crystal; symmetry; theory; result
ruthenium tetraphosphide; C2/c; DFT (r2SCAN); "unit-cell volume (40 atoms) 631.2 Å³; volume per atom 15.78 Å³"
Nb5Si; Cmmm; PET-OMAD-S (machine-learned potential); unit cell volume (Z = 2) 201.1 Å³
Ag2CuSbO4; P2/c; r²SCAN+rVV10; "volume of the unit cell 467.8 Å³; number of atoms in the cell 32; volume per atom 14.62 Å³"
TaNi; Pm-3m; MS2; "cell volume V (Z = 1) 27.96 Å³; volume per atom 13.98 Å³"
HgS; P63mc; SevenNet-l3i5 (machine-learned potential); unit cell volume (Z = 4) 216.8 Å³
Mg5Co; P4/mmm; hybrid DFT (HSE06); "unit cell volume 115.2 Å³; number of atoms in the cell 6"
SrGa2As2O7; R32; DFT (r2SCAN); "conventional cell volume (hexagonal axes) 582.8 Å³; number of atoms in the cell 36"
Al5InSb6; P31m; PET-OMat-S (machine-learned potential); volume of the unit cell (Z = 1) 374.4 Å³
ordered HgS0.75Se0.25; P3m1; DFT (PBE); cell volume (8 atoms) 224.0 Å³
LiMnO2; P2/c; DFT (PBEsol); "unit cell volume (Z = 2) 71.75 Å³; volume per atom 8.969 Å³"
SnClF3; I4_1/a; DFT (r2SCAN); "unit-cell volume 1845 Å³; number of formula units Z 16; volume per atom 23.06 Å³"
ZrSn2Ga; I4/mmm; HSEsol; "unit-cell volume (Z = 2) 166.6 Å³; volume per atom 20.82 Å³"
ZrSeHI; Cm; r²SCAN+D3(BJ); cell volume V (Z = 2) 166.1 Å³
YSc2GaN4; Pmmm; DFT (PBEsol); "cell volume V 92.61 Å³; number of atoms in the cell 8; volume per atom 11.58 Å³"
ordered Cd2SnS2Te0.5Se0.5; Amm2; DFT (PBE); cell volume (24 atoms) 588.9 Å³
AgAsF4; P4/mmm; PET-MAD-S 1.6+D3(BJ) (machine-learned potential); cell volume V (6 atoms) 78.15 Å³